Computed values

HSE06 run on C₁₄H₈N₂O₄ (Pc) finished: computed least direct gap = 3.75 eV, computed band gap with spin-orbit coupling = 3.75 eV
r2SCAN run on Ba2GdRuO6 (Fm-3m) finished: magnetic moment = 0.0 μB/atom
r2SCAN+D3(BJ) run on CaS₂O₆ (R3) finished: lowest optical phonon at the zone centre (negative if imaginary) = 96.04 cm⁻¹
r2SCAN run on LaPdO₃ (R3̄c) finished: magnetic moment = 0.1 μB/atom
HSE06 run on NbZn₂Mg (P4/mmm), lattice parameters set to NbZn₂Al values finished: density of states within about 0.2 eV of the Fermi level = 0.339 states/eV per atom, mean Fermi velocity = 5.534 10⁵ m/s
HSE06 run on CoIrSb₆ (Pccm) finished: computed least direct gap = 0.55 eV, computed band gap with spin-orbit coupling = 0.54 eV
r2SCAN+rVV10 run on non-crystalline Si₂₁.₄B₁₀.₅Zr₃.₂O₆₄.₉ (remark: a learned potential made the glass; this method failed its lab check; its conductivities tend to be low) finished: Allen-Feldman thermal conductivity (600 K) = 0.856 W/(m K)
r2SCAN+rVV10 run on SrEuI₄ (P2/m) finished: energy above hull = 14 meV/atom, cohesive energy = 3.58 eV/atom, density = 4.64 g/cm³, formation energy with spin-orbit coupling = -1.865 eV/atom